H2O in P41212, No. 92 / DFT-r2SCAN / mass per unit volume 1.23 g/cm³ / E_hull (compound itself excluded from the hull) 6 meV per atom / atomisation energy per atom 3.54 eV atom⁻¹ [measured: density 1.15 g/cm³ (ice III, 110 K); H2O (ice, P63/mmc): cohesive energy 977.22 kJ/mol (270 K, enthalpy of atomisation from thermochemical data)]
ZrGeO4 in I41/amd, No. 141 / DFT-r2SCAN / E_hull (compound itself excluded from the hull) 20 meV per atom
ScMoC2 in Pmmn, No. 59, wavelength: 633, thickness: 10 / r²SCAN, from the optical spectrum / free-carrier plasma energy 1.93 eV
RbCrCl2 in P4/mmm / DFT-r2SCAN / mass per unit volume 2.62 g/cm³ / E_hull (compound itself excluded from the hull) 317 meV per atom / atomisation energy per atom 3.08 eV atom⁻¹